DFT results

[DFT (PBE)] antiperovskite Ca3NSb, +3.6% strain applied along the [001] axis: total energy per atom referenced to zero strain = 9.563 meV/atom, uniaxial stress (tension positive) = 3.560 GPa
[MEAM (force field)] AlN, +1.5% strain applied along the [1-100] axis: total energy per atom referenced to zero strain = 1.351 meV/atom, uniaxial stress (tension positive) = 2.685 GPa
[DFT (PBEsol)] In2GaAs3 (space group P3m1), (0001) biaxial strain, ε = +4.5%: total energy per atom referenced to zero strain = 36.42 meV/atom, mean in-plane normal stress in the tension-positive convention = 4.627 GPa
[DFT-LDA] cubic SrTiO3, (111) biaxial strain, ε = -3%: total energy per atom referenced to zero strain = 27.46 meV/atom, mean in-plane normal stress in the tension-positive convention = -13.03 GPa
[TPSS] InN, +2.4% (0001) biaxial strain, out-of-plane dimension fixed: total energy per atom referenced to zero strain = 15.16 meV/atom, mean in-plane normal stress in the tension-positive convention = 6.560 GPa
[RPBE] Li3As (space group P63/mmc), +3% uniaxial strain along [0001], other dimensions held: total energy per atom referenced to zero strain = 3.684 meV/atom, uniaxial stress (tension positive) = 2.175 GPa
[DFT (PBE)] ordered Sn0.5Ge0.25Si0.25 (space group P-4m2), (001) biaxial strain, ε = +2.4%: total energy per atom referenced to zero strain = 8.085 meV/atom, mean in-plane normal stress in the tension-positive convention = 1.938 GPa
[rigid-ion Morse (force field)] α-Li2O, (001) biaxial strain, ε = +2%: total energy per atom referenced to zero strain = 3.381 meV/atom, mean in-plane normal stress in the tension-positive convention = 3.257 GPa
[PET-OMAD-S (machine-learned potential)] Al3AsSb2 (space group P3m1), -1.5% strain applied along the [0001] axis: total energy per atom referenced to zero strain = 1.806 meV/atom, uniaxial stress (tension positive) = -1.433 GPa
[vdW-DF-cx] ordered Ge0.75Si0.25 (space group P-4m2), +3% (001) biaxial strain, out-of-plane dimension fixed: total energy per atom referenced to zero strain = 19.55 meV/atom, mean in-plane normal stress in the tension-positive convention = 4.266 GPa
[GFN1-xTB (tight binding)] bulk Janus 2H-MoSSe, +2% (0001) biaxial strain, out-of-plane dimension fixed (remark: doubtful: it relaxed to a cell whose proportions differ from the given one's by over 8%): total energy per atom referenced to zero strain = 7.871 meV/atom, mean in-plane normal stress in the tension-positive convention = 3.216 GPa
[DFT (PBEsol)] RbO3Br (space group R3m), -1% biaxial strain in the (0001) plane: total energy per atom referenced to zero strain = 0.715 meV/atom, mean in-plane normal stress in the tension-positive convention = -0.490 GPa
[WC] B6P (space group R-3m), (0001) biaxial strain, ε = +2.4%: total energy per atom referenced to zero strain = 15.98 meV/atom, mean in-plane normal stress in the tension-positive convention = 11.82 GPa
[DFT-LDA] ordered Mg0.5Zn0.5O (space group P4/mmm), (110) biaxial strain, ε = +2.4%: total energy per atom referenced to zero strain = 9.364 meV/atom, mean in-plane normal stress in the tension-positive convention = 6.283 GPa
[rigid-ion Morse (force field)] BaTiO3 (space group Amm2), -1.5% strain applied along the [010] axis (remark: doubtful): total energy per atom referenced to zero strain = 2.156 meV/atom, uniaxial stress (tension positive) = -3.637 GPa
[DFT (PBE)] SnTe2 (space group Fd-3m), (001) biaxial strain, ε = +3% (remark: doubtful: it includes the strain energy of another functional's geometry): total energy per atom referenced to zero strain = -9.084 meV/atom
[Tersoff (force field)] Ge3Si7 (space group Cm), +2.4% uniaxial strain along [100]: total energy per atom referenced to zero strain = 5.634 meV/atom, uniaxial stress (tension positive) = 3.608 GPa
[MACE-MPA-0 (machine-learned potential)] perovskite MgCNi3, (001) biaxial strain, ε = -1%: total energy per atom referenced to zero strain = 2.476 meV/atom, mean in-plane normal stress in the tension-positive convention = -3.637 GPa
[TPSS] half-Heusler LiZnAs (space group F-43m), (001) biaxial strain, ε = -1%: total energy per atom referenced to zero strain = 2.594 meV/atom, mean in-plane normal stress in the tension-positive convention = -1.218 GPa
[PET-OMat-S (machine-learned potential)] V6AlSb (space group Pm-3), (111) biaxial strain, ε = -3%: total energy per atom referenced to zero strain = 12.93 meV/atom, mean in-plane normal stress in the tension-positive convention = -6.006 GPa
[DFT-LDA] α-BeSO4, (001) biaxial strain, ε = +1%: total energy per atom referenced to zero strain = -0.032 meV/atom, mean in-plane normal stress in the tension-positive convention = 0.440 GPa
[PET-OMAD-S+D3(BJ) (machine-learned potential)] wurtzite GeC (space group P63mc), (0001) biaxial strain, ε = +2%: total energy per atom referenced to zero strain = 13.86 meV/atom, mean in-plane normal stress in the tension-positive convention = 9.142 GPa
[GFN1-xTB (tight binding)] PtS (space group P42/mmc), (001) biaxial strain, ε = -2% (remark: doubtful: it relaxed to a cell whose proportions differ from the given one's by over 8%): total energy per atom referenced to zero strain = 4.217 meV/atom, mean in-plane normal stress in the tension-positive convention = -1.813 GPa
[DFT (PBE)] ZnGeN2 (space group R-3m), -3.6% biaxial strain in the (0001) plane, other dimensions held: total energy per atom referenced to zero strain = 44.21 meV/atom, mean in-plane normal stress in the tension-positive convention = -21.59 GPa
[r2SCAN meta-GGA] SnSi5 (space group I-4m2), +3% (001) biaxial strain, out-of-plane dimension fixed: total energy per atom referenced to zero strain = 23.10 meV/atom, mean in-plane normal stress in the tension-positive convention = 5.198 GPa
[DFT (PBE)] ordered Cd0.25Hg0.5Zn0.25S (space group Cm), shear strain of +1.5% between the [010] and [100] directions: total energy per atom referenced to zero strain = 0.233 meV/atom, shear component of the stress tensor = 0.211 GPa
[MACE-MPA-0 (machine-learned potential)] AlB2-type ZrB2, (10-10) biaxial strain, ε = -0.5%: total energy per atom referenced to zero strain = 0.966 meV/atom, mean in-plane normal stress in the tension-positive convention = -2.975 GPa
[DFT (PBE)] ordered CdS0.5Te0.5 (space group P-4m2), +1.5% (001) biaxial strain, out-of-plane dimension fixed: total energy per atom referenced to zero strain = 4.098 meV/atom, mean in-plane normal stress in the tension-positive convention = 1.290 GPa
[DFT (PBEsol)] wurtzite SiC, +1.6% (11-20) biaxial strain, out-of-plane dimension fixed: total energy per atom referenced to zero strain = 9.025 meV/atom, mean in-plane normal stress in the tension-positive convention = 8.764 GPa
[DFT (PBEsol)] Sc4AlInN6 (space group C2/m), -1% strain applied along the [010] axis: total energy per atom referenced to zero strain = 1.341 meV/atom, uniaxial stress (tension positive) = -3.726 GPa
[PW91] ordered Mg0.5Hg0.5Se (space group P3m1), -0.75% strain applied along the [1-100] axis: total energy per atom referenced to zero strain = 0.214 meV/atom, uniaxial stress (tension positive) = -0.300 GPa
[PET-OMAD-S (machine-learned potential)] Na2O (space group Fm-3m), -3% uniaxial strain along [001], other dimensions held: total energy per atom referenced to zero strain = 4.195 meV/atom, uniaxial stress (tension positive) = -3.242 GPa